Computed values

Q: What does r2SCAN+SOC give for holes in SnGeTe2 (Pm) (remark: The undoped crystal's own electrons and holes change the coefficient by 10 μV/K or more up to 10¹⁸ per cm³ at 300 K, up to 10¹⁹ at 600 K and up to 10¹⁹ at 900 K, and the second set's often at heavier doping and lower temperature too. Those values hang on the gap, and on giving electrons and holes the same relaxation time. r2SCAN usually makes a gap too narrow. HSE06 gives these bands a gap of 0.16 eV)?
A: The maximum S²σ/τ at room temperature for abs(S) ≥ 100 μV/K is 15 ×10¹⁰ W/(m K² s).

Q: What does r²SCAN give for FeCoAl₁₂ (Amm2)?
A: The bare Drude plasma energy is 3.57 eV, the smallest principal value of unscreened ħω_p is 2.95 eV, the lowest-energy plasmon is 17.42 eV, the plasmonic FOM (−Re ε/Im ε) at 633 nm is 0.12, the solar absorptance of an opaque sample is 33 % and the T_vis of a 10 nm film is 11 %.

Task: estimate the LDA result for Hf₄PtPd (P4/mmm).
Answer: minimum optical phonon frequency ω_min at the Γ point (imaginary modes negative) 63.47 cm-1

Q: What does HSE06 give for LiAgRhF6 (P-31c)?
A: The calculated E_g^dir is 0.56 eV.

Q: What does HISS+SOC give for LaTeF (P6₃/mmc)?
A: The calculated bandgap energy is 1.62 eV.

Task: estimate the r2SCAN+rVV10 and r2SCAN result for Ca₅In₂Sb₆ (Pbam).
Answer: effective LO phonon energy ħω_LO 22 meV

Q: What does r²SCAN give for Hf₅SnGe₂ (I4/mcm)?
A: The average Bader volume of Hf is 17.2 Å^3, the average Bader volume of Sn is 28.7 Å^3 and the average Bader volume of Ge is 22.3 Å^3.

Q: What does r2SCAN+rVV10 give for AgGe₂TeSe₂ (Cmc2₁)?
A: The Ag 4d partial density of states at the Fermi level per eV per Ag atom is 0.11, the Ge 4s partial density of states at the Fermi level per eV per Ge atom is 0.18, the Ge 4p partial density of states at the Fermi level per eV per Ge atom is 0.24, the Te 5s partial density of states at the Fermi level per eV per Te atom is 0.009, the Te 5p partial density of states at the Fermi level per eV per Te atom is 0.59 and the Se 4p partial density of states at the Fermi level per eV per Se atom is 0.36.

Task: estimate the r²SCAN result for RhZnAl₂ (I4̄m2).
Answer: average Bader charge of Rh -2.45 e, average Bader charge of Zn -0.40 e and average Bader charge of Al 1.42 e

Task: estimate the r²SCAN result for Ca₃Cd₄ZnO₈ (C2/m).
Answer: average Bader charge of Ca 1.54 e, average Bader charge of Cd 1.21 e, average Bader charge of Zn 1.28 e and average Bader charge of O -1.34 e

Q: What does r²SCAN give for K₃LuF₆ (Ia3̄)?
A: The total magnetic moment per atom is 0.00 μB per atom.

Task: estimate the r2SCAN+rVV10 result for the TiAl(101)/OsSb₂(010) interface.
Answer: closest atomic contact across the interface 2.58 Å and interface dipole -0.24 eV

Q: What does r2SCAN+rVV10 give for CeTe₃ (cerium tritelluride) (Cmcm)?
A: The E_form is -1.15 eV per atom.

Task: estimate the r2SCAN+SOC result for FrIn(SO4)2 (C2/m).
Answer: magnitude of the valence-band spin splitting 0.00 meV, linear-in-k valence-band spin-splitting parameter 0.00 eV Å, magnitude of the conduction-band spin splitting 0.00 meV and SOC-induced spin-splitting parameter α (conduction band) 0.00 eV Å

Q: What does r²SCAN give for Nd₂Si₂O₇ (neodymium disilicate) (P2₁/c)?
A: The Nd 5d orbital occupancy per atom is 1.1, the barycentre of the filled part of the Nd 5d band referenced to the valence band edge E_v is -2.84 eV, the Si 3p orbital occupancy per atom is 0.9, the barycentre of the filled part of the Si 3p band referenced to the valence band edge E_v is -4.07 eV, the O 2p orbital occupancy per atom is 5.0 and the barycentre of the filled part of the O 2p band referenced to the valence band edge E_v is -2.40 eV.

Task: estimate the r2SCAN+rVV10 result for NaTl₂HgCl₅ (Cmc2₁).
Answer: d_NN(Hg–Cl) 2.59 Å, d_NN(Na–Cl) 2.59 Å and d_NN(Tl–Cl) 3.07 Å

Q: What does r²SCAN give for ScZr₄Ru (C2/m)?
A: The magnitude of the Ru quadrupole coupling constant is 86.4 MHz and the highest nuclear quadrupole resonance frequency of ruthenium is 25.7 MHz.

Q: What does r2SCAN with HSE06 band edges give for a S-on-F substitution (S_{F}) in Al₂Sn(BO₃)₂F₂ (I4₁/amd) (in the growth limit that most favours this defect)?
A: The energy of formation for net charge +2 with the electron chemical potential at the VBM is 1.76 eV, the energy of formation for net charge +1 with the electron chemical potential at the VBM is 2.06 eV, the energy of formation for net charge 0 with the electron chemical potential at the VBM is 3.17 eV and the energy of formation for net charge -1 with the electron chemical potential at the VBM is 5.51 eV.

Task: estimate the r²SCAN result for Sc₄Ge₂N (I4/mmm).
Answer: V_zz at the Ge nucleus -4.08 ×10²¹ V/m², Ge-site field-gradient asymmetry parameter 0.00, magnitude of the Ge quadrupole coupling constant 19.4 MHz, highest nuclear quadrupole resonance frequency of germanium 3.23 MHz, V_zz at the N nucleus 2.98 ×10²¹ V/m² and N-site field-gradient asymmetry parameter 0.00

Q: What does r2SCAN+SOC give for Ca₂ZnAsP (Cmc2₁)?
A: The valence-band split-off energy is 0.15 eV, the magnitude of the valence-band spin splitting is 0.00 meV, the linear-in-k valence-band spin-splitting parameter is 0.19 eV Å and the magnitude of the conduction-band spin splitting is 0.00 meV.

Task: estimate the r2SCAN+rVV10 shifted to the HSE06 gap result for Rb₂KZnCl₅ (I4/mcm).
Answer: direct absorption edge (α = 1 μm⁻¹) 5.86 eV, calculated absorption edge offset above E_g 0.11 eV, direct absorption edge (α = 10 μm⁻¹) 6.92 eV, optical absorption coefficient for vertical transitions at a wavelength of 589 nm 0.00 per μm and photovoltaic efficiency limit of a 0.5 μm film from direct optical transitions 0.0 %

Task: estimate the r²SCAN result for Cs2RbYF6 (Fm-3m).
Answer: incompressibility K 32.3 GPa

Task: estimate the r2SCAN+rVV10 with HSE06 band edges result for P63/mmc C(0001) on P63/mmc MoTe2(0001) (remark: this method failed a lab check: a barrier's change between two metals on one substrate).
Answer: n-type barrier height 0.629 eV and p-type barrier height 0.580 eV

Q: What does r2SCAN+SOC give for CB electrons in ordered CdTe₀.₇₅Se₀.₂₅ (P4̄3m)?
A: The thermoelectric power (TEP) at 900 K with doping of 1e+18 per cubic centimetre is -340 μV/K and the thermoelectric power (TEP) at 900 K with doping of 1e+19 per cubic centimetre is -167 μV/K.